Calculated properties

- Sr4S3O (space group Pm-3m): DFT-PBEsol (remark: doubtful: the cell and its end members may not have kept one structure) energy of mixing from SrO and SrS in the Fm-3m structure 153.7 meV/atom